DFT results

chalcopyrite BeGeAs2, interstitial H atom; r2SCAN, against HSE06's band edges; donor CTL below the CB minimum 0.35 eV; acceptor level above the VBM 0.95 eV; deepest defect level measured from the nearest band edge 0.35 eV; formation energy of interstitial H⁺ with the Fermi level at the valence band maximum 1.48 eV
Hf1 Se4 Sr2 [Pbam, No. 55]; r2SCAN+rVV10; bulk modulus B_0 51 GPa
CsCl-type CsBr [Pm-3m]; GLLB-SC; computed ΔE_g (smallest vertical gap minus band gap, GLLB-SC) 0.00 eV
Ag1 Al2 Ba2 [C2/c, No. 15]; r2SCAN; bulk modulus B_0 32 GPa